La3IrBiO in P21/m
functional: r2SCAN+rVV10
shear modulus: 25.9 GPa
Young's modulus (Y): 67.0 GPa
Poisson ratio (ν): 0.30
density ρ: 7.88 g/cm³
bulk modulus under hydrostatic loading: 54.0 GPa
A^U: 0.41

Sr₃Ga₃N₅ in P-1
functional: r2SCAN
shear modulus: 48.9 GPa
Young's modulus (Y): 127 GPa
Poisson ratio (ν): 0.30
density ρ: 5.34 g/cm³
bulk modulus under hydrostatic loading: 102 GPa
A^U: 0.92
lab value: density = 5.322 g/cm³ (triclinic, X-ray density)

Mg₃Se₂S in P-3m1
functional: r2SCAN+rVV10
shear modulus: 51 GPa
Young's modulus (Y): 124 GPa

Ca₂Au₂Sb in Immm
functional: r2SCAN+rVV10
shear modulus: 12.9 GPa
Young's modulus (Y): 36.1 GPa
Poisson ratio (ν): 0.40
density ρ: 8.14 g/cm³
bulk modulus under hydrostatic loading: 62.5 GPa
A^U: 11

Pd3P in Pnma
functional: r2SCAN
shear modulus: 36 GPa
Young's modulus (Y): 101 GPa

ScMoGe in P-62m
functional: r2SCAN
shear modulus: 72 GPa
Young's modulus (Y): 184 GPa

ScHfIrPd in F-43m
functional: r2SCAN
shear modulus: 43.4 GPa
Young's modulus (Y): 120 GPa
Poisson ratio (ν): 0.38
density ρ: 12.4 g/cm³
bulk modulus under hydrostatic loading: 171 GPa
A^U: 1.1

Han purple (BaCuSi₂O₆) in I4/mmm
functional: r2SCAN
shear modulus: 31.5 GPa
Young's modulus (Y): 84.3 GPa
Poisson ratio (ν): 0.34
density ρ: 4.22 g/cm³
bulk modulus under hydrostatic loading: 74.5 GPa
A^U: 5.2